CuSi3Sr2Zn4 [P-4m2, No. 115] | r²SCAN | atomic volume: 19 Å3/atom